Computed values

Calculations on trigonal Cu8Sc3Ca in P3m1 with DFT-r2SCAN yield an ε_2 at 3 eV excluding the intraband (Drude) term of 10 and an ε_2 at 5 eV excluding the intraband (Drude) term of 6.5.
Calculations on holes in SrCa2F6 in I4/mmm with r2SCAN + SOC yield a 900 K Seebeck coefficient when doped to 1e+18 carriers per cubic centimeter of 930 uV/K, a 900 K Seebeck coefficient when doped to 1e+19 carriers per cubic centimeter of 732 uV/K, a 900 K Seebeck coefficient when doped to 1e+20 carriers per cubic centimeter of 534 uV/K and a 900 K Seebeck coefficient when doped to 1e+21 carriers per cubic centimeter of 337 uV/K.
With DFT-r2SCAN, we obtain for hexagonal CuY3SiSe7 in P63 a Fröhlich polaron constant α of conduction electrons of 1.28, an E_b (electron polaron) of 33 meV, a polaron mass for electrons of 0.87 m₀, a valence-band Fröhlich constant of 1.52, a polaronic binding energy of a hole of 39 meV and a polaron-renormalised hole mass of 1.2 m₀.
With r2SCAN+rVV10 with HSE06 band edges, we obtain for the MgS(100)/Ba2ZnBi2(010) heterointerface a valence band lineup (MgS measured from Ba2ZnBi2) of -2.76 eV and a conduction band lineup (MgS measured from Ba2ZnBi2) of 1.04 eV.
Calculations on tetragonal Ru3Ta2Y in P4/mmm with DFT-r2SCAN yield an inverse volume compressibility of 186 GPa.
Calculations on orthorhombic ScCuEuS3 in Cmcm with DFT-r2SCAN yield an energy above the hull (EAH) of 0.0 meV/atom, an atomization energy per atom of 5.01 eV/atom and a ρ of 5.06 g cm⁻³.
With DFT-r2SCAN, we obtain for tetragonal Ti2Zr2Y in P4/mbm a V_zz(Y) of 7.67 ×10²¹ V/m², an EFG asymmetry (Y) of 0.00, a V_zz(Zr) of -5.97 ×10²¹ V/m², an EFG asymmetry (Zr) of 0.01, a magnitude of the Zr quadrupole coupling constant of 25.4 MHz and a position of the highest-frequency peak in the zirconium NQR spectrum of 7.63 MHz.
Calculations on tetragonal VCoMg6O8 in P4/mmm with r2SCAN+U yield a m_h (∥ ab) of 2.7 m₀.
Calculations on orthorhombic Nb2Mg3O8 in Cmce with DFT-r2SCAN yield an rms displacement of Mg along the a axis at 298 K of 0.073 Å, a root-mean-square displacement of magnesium atoms along b at 298 K of 0.081 Å, a root mean square atomic displacement (Mg, ∥ c, 298 K) of 0.075 Å, an rms displacement of Nb along the a axis at 298 K of 0.068 Å, a root-mean-square displacement of niobium atoms along b at 298 K of 0.063 Å and a root mean square atomic displacement (Nb, ∥ c, 298 K) of 0.062 Å.
Calculations on monoclinic KO2Cl in C2/c with GAM yield a CBM effective mass of 2.14 m₀.
With r2SCAN-L, we obtain for orthorhombic Rh5WMo2 in Amm2 an electronic density of states near the Fermi level (within about 0.4 eV) of 0.813 states/eV per atom.
Calculations on cubic ErAgCs2Cl6 in Fm-3m with r2SCAN+rVV10 yield an average Bader volume of Cs of 37.9 Å³, an average Bader volume of Ag of 18.5 Å³, an average Bader volume of Er of 13.9 Å³ and an average Bader volume of Cl of 31.2 Å³.
Calculations on B2 MnNi in Pm-3m with DFT-PBEsol yield a net magnetic moment μ of 2.1 Bohr magnetons per atom.
With PBEsol+SOC, we obtain for BaCoCu2O4 in P4/mmm a net magnetic moment μ of 0.2 Bohr magnetons per atom.
With HSE06 + SOC, we obtain for holes in Cu4Al in P213 a peak τ-scaled power factor σS²/τ at room temperature of 0.22 ×10¹⁰ W/(m K² s), a peak τ-scaled power factor σS²/τ at 600 K of 0.35 ×10¹⁰ W/(m K² s) and a peak τ-scaled power factor σS²/τ at 900 K of 0.59 ×10¹⁰ W/(m K² s).
With r2SCAN+D3(BJ), we obtain for a germanium dopant on an antimony site in monoclinic Bi3SbS2Te4 in Pm (1 in every 4 substituted) (remark: doubtful) a substitutional energy of 0.4 eV.
With dielectric-dependent PBE0, we obtain for a 4H-SiC channel with an a-SnTiO4 dielectric (remark: a learned potential made the glass) a calculated energy gap of the insulator of 4.482 eV.
Calculations on PdO2 in P42/mnm with DFT-HSE06 yield a cell volume per atom of 10 Å3/atom.
With r2SCAN+rVV10, we obtain for K2HgZnBr6 in R3 a CBM effective mass of 0.46 m₀.
With r2SCAN+rVV10, we obtain for the Na(110)/baddeleyite-type HfO2(−111) interface (remark: this method failed a lab check: a work of adhesion's change between two substrates) an interfacial cleavage energy of 0.56 J/m^2, a work of adhesion (lesser of the work of separation and twice the metal surface energy) of 0.53 J/m^2 and a contact angle θ of 0 deg.
Calculations on orthorhombic CoPS in Pca21 with DFT-r2SCAN yield an effective mass of electrons along the crystallographic b axis of 1.9 m₀, a m_e* along a of 2.5 m₀ and a m_e* along c of 3.4 m₀.
Calculations on tetragonal TiHoGe in P4/nmm with PBEsol+DMFT at 600 K with a fixed double counting, paramagnetic (remark: 4f levels left out; 4f moments left out) yield a gap in the paramagnetic DMFT spectral function of 0.0 eV, a m*/m_DFT from DMFT of 1.27, a Sommerfeld coefficient γ per formula unit from DMFT of 8.6 mJ/(mol K²), a largest unscreened (instantaneous) local moment along one axis within DMFT of 1.67 μ_B and a maximum persistent local magnetic moment along one axis in the paramagnetic state (DMFT) of 0.37 μ_B.
Calculations on orthorhombic GaCd5Mn2 in Pbam with PET-OMat-S (machine-learned potential) yield a lowest zone-center optical phonon frequency (negative if imaginary) of 32.02 cm⁻¹.
Calculations on electrons in ZnMoO4 in P2/c with HSE06 + SOC yield a peak τ-scaled power factor σS²/τ at room temperature of 4.7 ×10¹⁰ W/(m K² s), a peak τ-scaled power factor σS²/τ at 600 K of 13 ×10¹⁰ W/(m K² s) and a peak τ-scaled power factor σS²/τ at 900 K of 22 ×10¹⁰ W/(m K² s).